We ran MACE-MPA-0+D3(BJ) (machine-learned potential) on RbNa2SbO4 (I-42m) and found that its cell volume is 273.2 Å³ and its number of atoms in the cell is 16.
We ran r²SCAN+rVV10 on PtZrS4 (P-3m1) and found that its conventional cell volume (6 atoms) is 124.3 Å³.
We ran r2SCAN on Mo12RhPb3 (Fm-3) and found that its volume of the conventional unit cell (Z = 4) is 1070 Å³.
When BaRu2P2 (I4/mmm) is calculated with PET-OMAD-S (machine-learned potential), the unit cell volume is 192.8 Å³ and the number of atoms in the cell is 10.
When Ti3V2Zn4B10 (R3m) is calculated with PBE, the unit-cell volume (hexagonal axes) is 574.0 Å³ and the number of formula units Z is 3.
When Sr2ZnH6 (P-3m1) is calculated with M06-SX, the unit cell volume is 105.6 Å³ and the number of atoms in the cell is 9.
When Nb2W3 (C2/m) is calculated with SevenNet-0 (machine-learned potential), the unit cell volume (10 atoms) is 169.4 Å³ and the volume per atom is 16.94 Å³.
When Hf2Ti3NbN6 (P-6m2) is calculated with PBEsol, the volume of the conventional unit cell (Z = 1) is 122.5 Å³.
When L11 PtCu is calculated with N12-SX, the conventional cell volume (hexagonal axes, Z = 3) is 81.90 Å³ and the volume per atom is 13.65 Å³.
We ran PBEsol on BaCu2O3 (Cmmm) and found that its cell volume (Z = 2) is 175.5 Å³ and its volume per atom is 14.63 Å³.
We ran PBEsol on WAl2Mo2C5 (R3m) and found that its cell volume V (hexagonal axes, Z = 3) is 299.5 Å³.
When AlAm3O6 (Cmc21) is calculated with r2SCAN, the unit cell volume (40 atoms) is 573.2 Å³ and the volume per atom is 14.33 Å³.
When Li7Pt4Bi4 (P-43m) is calculated with r²SCAN+rVV10, the unit cell volume is 265.8 Å³ and the number of formula units Z is 1.
We ran r²SCAN+U on MnIn3O6 (R-3) and found that its cell volume V (hexagonal axes, Z = 6) is 747.6 Å³ and its volume per atom is 12.46 Å³.
We ran r2SCAN on Ag12InSn2 (I4/m) and found that its unit-cell volume (30 atoms) is 551.8 Å³.
When Au2AgIn3Sn6 (Cm) is calculated with PBE, the cell volume is 620.2 Å³ and the number of formula units Z is 2.